Computed values

1. HfIrSn in F-43m: SCAN N(E) within ~0.2 eV of EF 1.216 states/eV per atom, average Fermi velocity 2.830 10⁵ m/s
2. In8Al in I4/mmm, (100) surface, 20.3 Å film: DFT-PBEsol N(E) within ~0.2 eV of EF 0.453 states/eV per atom
3. Co6Cu2FeNi in Amm2: DFT-r2SCAN N(E) within ~0.2 eV of EF 0.743 states/eV per atom, spin polarization near EF -62.00 %, maximum local spin moment 2.947 Bohr magnetons
4. TaMoCo in I4mm: DFT-HSE06 N(E) within ~0.2 eV of EF 0.466 states/eV per atom, spin polarization near EF 26.99 %, maximum local spin moment 2.046 Bohr magnetons
5. Ti2Fe in I4/mmm, (110) surface, 6.3 Å film: DFT (LDA) N(E) within ~0.2 eV of EF 0.956 states/eV per atom
6. Mg6Ni2Ag in P-3m1, on the lattice of Mg6Ir2Ag: MS2 N(E) within ~0.2 eV of EF 0.457 states/eV per atom
7. Ge3Si4C3 in Cm, +1.5% biaxial strain in the (100) plane, other dimensions held: DFT-HSE06 N(E) within ~0.2 eV of EF 0.074 states/eV per atom, strain energy per atom 5.769 meV/atom, average in-plane normal stress (+ tensile, − compressive) 4.030 GPa
8. PbSi3C2Ge2 in P-4m2: DFT-r2SCAN N(E) within ~0.2 eV of EF 0.160 states/eV per atom
9. Sr4Sb2N, (100) thin film, about 10 Å thick (on the ordered crystal's own axes), with P for the outermost Sb: AM05 N(E) within ~0.2 eV of EF 1.026 states/eV per atom
10. LaZnAl2Si in I4mm: DFT (LDA) N(E) within ~0.2 eV of EF 0.498 states/eV per atom
11. CoB in P-6m2, on the lattice of RuB: DFT-HSE06 N(E) within ~0.2 eV of EF 0.242 states/eV per atom, spin polarization near EF -7.95 %, maximum local spin moment 1.698 Bohr magnetons
12. CuAuSn in R-3m: DFT-r2SCAN N(E) within ~0.2 eV of EF 0.339 states/eV per atom, directionally averaged bare plasma frequency 7.212 eV, intraband plasma frequency ωp (E ∥ ab) 7.638 eV, Drude plasma energy ħω_p along the c axis 6.274 eV, ⟨ρλ⟩ (orientational average) 10.30 10⁻¹⁶ Ω m², in-plane ρλ product 9.505 10⁻¹⁶ Ω m²
13. Mn4Ni5 in I4/mmm: GAM (remark: not the ground state) N(E) within ~0.2 eV of EF 0.884 states/eV per atom, spin polarization near EF -32.23 %, maximum local spin moment 3.444 Bohr magnetons
14. BaZn2GaGe in I-4m2, on the lattice of BaAu2GaGe: DFT-HSE06 N(E) within ~0.2 eV of EF 0.349 states/eV per atom
15. HfV2In4 in I4/mmm: DFT-r2SCAN N(E) within ~0.2 eV of EF 0.472 states/eV per atom
16. Ca2AgAl7 in P4mm: DFT-PBEsol N(E) within ~0.2 eV of EF 0.226 states/eV per atom, Hill shear modulus 41.78 GPa, aggregate Young's modulus Y (VRH) 103.6 GPa, elastic stiffness constant C11 102.4 GPa, elastic stiffness constant C12 49.54 GPa, elastic stiffness constant C13 36.75 GPa
17. LaNiO2 in P4/mmm, -2.4% biaxial strain in the (001) plane: DFT-r2SCAN N(E) within ~0.2 eV of EF 0.131 states/eV per atom, spin polarization near EF 52.06 %, maximum local spin moment 0.868 Bohr magnetons
18. Hf3Sn in P63/mmc: DFT (LDA) N(E) within ~0.2 eV of EF 0.728 states/eV per atom
19. TaNbCrRu in P4mm: DFT-PBEsol N(E) within ~0.2 eV of EF 0.434 states/eV per atom, average Fermi velocity 3.681 10⁵ m/s, Hill shear modulus 95.08 GPa, aggregate Young's modulus Y (VRH) 253.4 GPa, elastic stiffness constant C11 436.8 GPa, elastic stiffness constant C12 159.0 GPa
20. Nb3Ru in Cmcm: OFR2 N(E) within ~0.2 eV of EF 0.610 states/eV per atom
21. Sc3NiC4 in Immm, (100) surface, 6.8 Å film: r2SCAN+rVV10 N(E) within ~0.2 eV of EF 0.557 states/eV per atom
22. GeSi5C2 in Pmm2, +3.6% uniaxial strain along [100]: AM05 N(E) within ~0.2 eV of EF 0.157 states/eV per atom, strain energy per atom 3.882 meV/atom, uniaxial stress (tension positive) 3.641 GPa
23. PtPd3Bi8 in R-3, (0001) surface, 7.8 Å film: optB88-vdW (remark: doubtful) N(E) within ~0.2 eV of EF 0.430 states/eV per atom
24. Ba2CuNiGe6 in Amm2, at 4 GPa: DFT-r2SCAN N(E) within ~0.2 eV of EF 0.310 states/eV per atom
25. WAg2Cu in P4/mmm: mBEEF (remark: doubtful) N(E) within ~0.2 eV of EF 0.560 states/eV per atom, average Fermi velocity 4.601 10⁵ m/s
26. RbCuCrTe2 in I-4m2: DFT-r2SCAN N(E) within ~0.2 eV of EF 0.397 states/eV per atom, spin polarization near EF 100 %
27. HfTi2V2N5 in I4/mmm, (110) surface, 6.3 Å film: DFT (LDA) N(E) within ~0.2 eV of EF 0.646 states/eV per atom
28. RuPtAl2 in P4/mmm: HSE12s N(E) within ~0.2 eV of EF 0.112 states/eV per atom
29. Sr2CoPd3Ge4 in P-4m2: DFT-r2SCAN N(E) within ~0.2 eV of EF 0.482 states/eV per atom, spin polarization near EF -3.29 %, maximum local spin moment 1.522 Bohr magnetons
30. TiNb2Mn3 in P4/mmm, +1% uniaxial strain along [100]: r2SCAN-L N(E) within ~0.2 eV of EF 0.584 states/eV per atom, spin polarization near EF -39.90 %, maximum local spin moment 0.362 Bohr magnetons
31. NbS2 in R3m: r2SCAN+D3(BJ) N(E) within ~0.2 eV of EF 0.690 states/eV per atom
32. Co5Si in P4/mmm, (101) surface, 5.0 Å film: DFT-HSE06 N(E) within ~0.2 eV of EF 0.238 states/eV per atom, spin polarization near EF 29.10 %, maximum local spin moment 2.105 Bohr magnetons